Simulation summary

Crystal, Space group, Theory, Result
cubic Ni6TiO8, Fm-3m, r2SCAN+U, volume of the conventional unit cell 587.4 Å³; number of atoms in the cell 60
SrSi2-type barium disilicide, -, DFT-LDA, volume of the conventional unit cell 291.2 Å³; number of formula units Z 4
tetragonal CsPbI2Br, P4/mmm, PBE+D3, volume of the conventional unit cell (Z = 1) 239.8 Å³
monoclinic CdZnCl2Br2, Cm, PBE+D3(BJ), volume of the conventional unit cell 302.5 Å³; number of formula units Z 2; volume per atom 25.21 Å³
cubic ReTeS, F-43m, r2SCAN meta-GGA, volume of the conventional unit cell 1041 Å³; number of formula units Z 16
orthorhombic WMoS4, Pmma, r2SCAN+rVV10, volume of the conventional unit cell 217.2 Å³; number of formula units Z 2
tetragonal Cu2AlBS4, I-4, r2SCAN meta-GGA, volume of the conventional unit cell 258.4 Å³; number of formula units Z 2
tetragonal Y5Ir3, P4/ncc, r2SCAN meta-GGA, volume of the conventional unit cell 756.5 Å³; number of formula units Z 4
orthorhombic Ba2Ge2BN, Imm2, r2SCAN meta-GGA, volume of the conventional unit cell 1222 Å³; number of atoms in the cell 48
orthorhombic HfZrCoNi, Amm2, HSE12s, volume of the conventional unit cell (Z = 2) 127.7 Å³
Al4Nb3O14, P-1, r2SCAN meta-GGA, volume of the conventional unit cell 420.8 Å³; number of formula units Z 2; volume per atom 10.02 Å³
Cs3In13As10, R3m, r2SCAN+rVV10, "volume of the conventional unit cell (hexagonal axes, Z = 3) 2317 Å³; volume per atom 29.71 Å³"
orthorhombic tellurium, Cmmm, PET-MAD-S 1.6 (machine-learned potential), volume of the conventional unit cell (2 atoms) 64.89 Å³
monoclinic GeSi5N8, Pm, MACE-MPA-0 (machine-learned potential), volume of the conventional unit cell 152.7 Å³; number of formula units Z 1
rhombohedral CsLuTe2, R-3m, PET-OMat-S+D3(BJ) (machine-learned potential), volume of the conventional unit cell (hexagonal axes) 445.3 Å³; number of formula units Z 3
trigonal Gd3IrAuIn, P3m1, r2SCAN meta-GGA, volume of the conventional unit cell 141.1 Å³; number of formula units Z 1